Simulation summary

Compound	Space group	Functional	900 K conductivity-to-relaxation-time ratio (undoped) [×10¹⁸ per Ω m s]
CdZnSe2	P-4m2	r²SCAN + spin-orbit coupling	0.0022